Crystal & Symmetry & Method & Lowest singlet exciton binding energy from the Bethe–Salpeter equation [eV] & Offset above S$_{1}$ of the lowest singlet exciton that is not optically dark [meV] & Exciton singlet–triplet splitting [meV] \\
\hline
Cs$_{2}$MgP$_{2}$O$_{6}$ & R$\bar{3}$m, no. 166 & the Bethe-Salpeter equation (on r2SCAN's bands) & 0.765 & 0.000 & 848.2 \\